Calculated properties

r2SCAN+rVV10 run on C₁₈H₂₀CuN₄O₆ in #2 finished: C44 = 6.2 GPa, C55 = 14.5 GPa, C66 = 8.6 GPa, C14 = -4.4 GPa, C15 = -7.0 GPa, C16 = 8.9 GPa
DFT (r2SCAN) run on strontium rhodium iridium oxide Sr₈Rh₃IrO₁₆ in #82 finished: degree of spin polarization of the current = -100 %